DFT results

Calculations on monoclinic HfS3(001)/tetragonal CuGaS2(110) with r²SCAN+rVV10 yield a work of separation per unit area of 0.300 J m⁻², a closest atomic contact across the interface of 2.38 angstrom and an interface dipole potential of -0.625 eV.
Calculations on L12 NbIr3(100)/bcc Cs(100) with r²SCAN+rVV10 yield a work of separation per unit area of 1.51 J m⁻², a closest atomic contact across the interface of 3.03 angstrom and a work function of NbIr3 minus that of Cs of 3.02 eV.